Simulation summary

When Ca2Rh3Ir (space group P63/mmc) is calculated with DFT (r2SCAN), the unscreened plasma energy of free electrons is 4.46 eV, the least unscreened plasma energy over polarisations is 3.87 eV, the lowest plasmon is 10.02 eV, the plasmonic quality −ε1/ε2 at 633 nm is 0.24, the sunlight absorbed by an opaque piece is 36 % and the daylight through a 10 nm film is 23 %.

When the Pt2Mo-type MoNi2 (110) surface (MoNi2-terminated, with MoNi2 beneath) is calculated with DFT (r2SCAN), the work function is 4.95 eV.

We ran r2SCAN+rVV10 on rhombohedral AgSb2TeSe3 (space group R-3m) and found that its mean on site force constant (Ag) is 62 N/m, its mean on site force constant (Sb) is 81 N/m, its mean on site force constant (Te) is 67 N/m and its mean on site force constant (Se) is 78 N/m.

When RaFeAtO6 (space group P312) is calculated with hybrid DFT (HSE06), the calculated least direct gap is 1.93 eV and the calculated band gap with spin-orbit coupling is 1.91 eV.